Computed values

## Y<sub>4</sub>AgInO (Cmcm, no. 63)
DFT-r2SCAN results
ħω_p: 1.00 eV
v<sub>F</sub>,rms: 2.40 ×10⁵ m/s
resistivity–mean free path product (ρλ): 133 ×10⁻¹⁶ Ω m²
minimum plasma energy ħω_p: 0.92 eV
largest intraband plasma frequency: 1.13 eV
product of bulk resistivity and mean free path (ρ<sub>0λ</sub>) along the optimal axis: 102 ×10⁻¹⁶ Ω m²

## HfCu<sub>2</sub>Ga<sub>2</sub> (I4/mmm, no. 139)
DFT-r2SCAN results
ħω_p: 5.98 eV
v<sub>F</sub>,rms: 7.85 ×10⁵ m/s
resistivity–mean free path product (ρλ): 11.1 ×10⁻¹⁶ Ω m²
minimum plasma energy ħω_p: 5.57 eV
largest intraband plasma frequency: 6.71 eV
product of bulk resistivity and mean free path (ρ<sub>0λ</sub>) along the optimal axis: 8.44 ×10⁻¹⁶ Ω m²